We ran r2SCAN on cubic Rh7Ir in Fm-3m, No. 225 and found that its calculated Eg (with SOC) is 0.00 eV. When BiSbTe3 in P21/m is calculated with PBEsol, the lowest optical phonon frequency at Γ (imaginary shown as negative) is 27.23 cm⁻¹. When trigonal SrBiSbO6 in P312, No. 149 is calculated with r2SCAN for the defects, against the other code's G0W0 band edges, the p-type Fermi-level pinning energy relative to the G₀W₀ valence band maximum is 2.09 eV and the n-type pinning energy below the G0W0 conduction band minimum is -0.67 eV. When Ti2Nb6Ru in C2/m is calculated with r2SCAN, the perceptual lightness L* is 83, the CIELAB a* is -1, the CIELAB b* is 4 and the metric chroma C*ab is 4.